DFT results

Compound & Symmetry & Method & Remark & Result \\
\hline
NaCl-type InTe & - & BEEF-vdW & - & unit cell volume (8 atoms) 258.3 Å³ \\
Nb$_3$MoCoNiCu$_2$ & Pmm2 & DFT-PBEsol & - & unit cell volume (8 atoms) 112.6 Å³; volume per atom 14.08 Å³ \\
layered LiCrO2 & R-3m & r²SCAN+U & - & unit cell volume (hexagonal axes) 104.8 Å³; number of atoms in the cell 12; volume per atom 8.730 Å³ \\
La$_2$MgAg$_3$Ga$_4$ & P$\bar{4}$m2 & DFT-r2SCAN & - & unit cell volume (Z = 1) 215.2 Å³ \\
Li$_2$BaCaH$_6$ & R3 & DFT-r2SCAN & - & unit cell volume (hexagonal axes) 343.2 Å³; number of atoms in the cell 30 \\
SrNbVO$_6$ & P2$_1$/c & DFT-r2SCAN & - & unit cell volume 505.1 Å³; number of atoms in the cell 36 \\
SrCaCl$_2$F$_2$ & P4mm & r²SCAN+rVV10 & - & unit cell volume 108.8 Å³; number of formula units Z 1 \\
MgMn$_2$MoO$_6$ & R3 & DFT-r2SCAN & - & unit cell volume (hexagonal axes) 325.2 Å³; number of formula units Z 3; volume per atom 10.84 Å³ \\
Ge$_3$Si$_3$N$_8$ & P$\bar{6}$ & DFT-PBEsol & - & unit cell volume 161.0 Å³; number of formula units Z 1 \\
CdZn$_2$Sb$_2$ & P$\bar{3}$m1 & SevenNet-0 (machine-learned potential) & - & unit cell volume (5 atoms) 124.7 Å³; volume per atom 24.94 Å³ \\
Ni8Zn3GeSi12 & F-43m & DFT-r2SCAN & - & unit cell volume (Z = 4) 1274 Å³; volume per atom 13.27 Å³ \\
NbMoS$_4$ & Cm & GFN1-xTB (tight binding) & doubtful: it relaxed to a cell whose proportions differ from the given one's by over 8% & unit cell volume 198.1 Å³; number of atoms in the cell 12 \\